Calculations on V_O in B₂InO₆Sc (R3̄, rhombohedral) (in the growth that favours it most) with r2SCAN with HSE06 band edges yield a defect formation energy of the +2 charge state for E_F at the valence band edge of -3.20 eV, a defect formation energy of the +1 charge state for E_F at the valence band edge of -0.01 eV, a defect formation energy of the 0 charge state for E_F at the valence band edge of 2.75 eV, a defect formation energy of the -1 charge state for E_F at the valence band edge of 8.04 eV and a defect formation energy of the -2 charge state for E_F at the valence band edge of 13.47 eV.